Simulation summary

holmium orthoferrite (HoFeO₃) | PBE+U | volume of the unit cell: 229.6 Å³ | number of atoms in the cell: 20 | volume per atom: 11.48 Å³
BaSrCl4 (R-3m) | r²SCAN | volume of the conventional unit cell (hexagonal axes): 552.4 Å³ | number of formula units Z: 3
CaRhAlSi2 (I-4m2) | mBEEF | volume of the conventional unit cell (10 atoms): 168.9 Å³
Ti₄C (#221) | MACE-MPA-0 (machine-learned potential) | conventional cell volume: 74.33 Å³ | number of atoms in the cell: 5
Al₃Sc₆In₂GaN₁₂ (#2) | r²SCAN | volume of the unit cell (Z = 1): 257.8 Å³
Ce₂Pd₂Pb (#127) | r²SCAN | unit cell volume (10 atoms): 243.7 Å³ | volume per atom: 24.37 Å³
LiWIr₂ (#225) | r²SCAN | unit cell volume (Z = 4): 223.0 Å³
K₂Ge₂Se₅ (#11) | GGA-PBE | unit cell volume: 1247 Å³ | number of formula units Z: 4 | volume per atom: 34.63 Å³
AgBi (#123) | PBE+D3 | unit cell volume: 47.88 Å³ | number of formula units Z: 1
Mo7Ag (C2/m) | EAM (force field) | unit cell volume: 255.5 Å³ | number of formula units Z: 2
eriochalcite (H₄CuO₂Cl₂) | PET-OMat-S+D3(BJ) (machine-learned potential) | volume of the conventional unit cell: 212.6 Å³ | number of atoms in the cell: 18
PtMnSb (#119) | GGA-PBE (remark: not the ground state) | unit cell volume: 122.1 Å³ | number of atoms in the cell: 6
Ba₂CaB₂Se₆ (#12) | PET-OMat-S (machine-learned potential) | unit cell volume: 625.0 Å³ | number of atoms in the cell: 22
CdHg₃Se₂STe (#8) | vdW-DF3-opt1 | unit cell volume: 475.0 Å³ | number of formula units Z: 2
W3Ta2NbAl2 (Pm) | HSE12s | cell volume (Z = 1): 129.3 Å³
CuSbS₂ (#62) | PBE+D3(BJ) | unit-cell volume (16 atoms): 320.7 Å³ | volume per atom: 20.04 Å³